Simulation summary

MACE-MPA-0 (machine-learned potential) gives Sn₂PbBaO₆ in Pm, No. 6 a conventional cell volume (10 atoms) of 144.9 Å³ and a volume per atom of 14.49 Å³.
DFT-r2SCAN gives ZnNb₅ in Cmmm, No. 65 a unit-cell volume of 208.3 Å³ and a number of atoms in the cell of 12.